Crystal & Space group & Method & Remark & Total spin moment [μB per formula unit] \\
\hline
VO$_2$ & I4/m & r2SCAN+U & - & 0.00 \\
ReWS$_3$Te & P3m1 & PBE+D3(BJ) & - & 0.28 \\
PbBi$_2$FeO$_6$ & R3 & HSE06 hybrid DFT & another spin order may be lower & 2.0 \\
ZnTiNb2O8 & P2 & r2SCAN+rVV10 & - & 0.00 \\
Mn4CoNi5 & P4/mmm & DFT (PBE) & another spin order may be lower & 20.06 \\
BiTm$_{16}$Te$_{26}$ & C2/m & r2SCAN+rVV10 & 4f moments left out & 0.00 \\
TiLaO$_3$ & P$\bar{3}$m1 & DFT (PBEsol) & - & 0.14 \\
Ca13Ir2 & P-1 & r2SCAN meta-GGA & - & 0.00 \\
Ta$_2$TiScC$_3$N & P4/nmm & r2SCAN meta-GGA & - & 0.00 \\
Ti$_4$Sr$_3$BaO$_{12}$ & P4/mmm & HSE06 hybrid DFT & - & 0.00 \\
FeB$_2$ & P6/mmm & DFT (PBEsol) & - & 0.62 \\
Co$_2$AuLa & R3m & AM05 & another spin order may be lower & 2.59 \\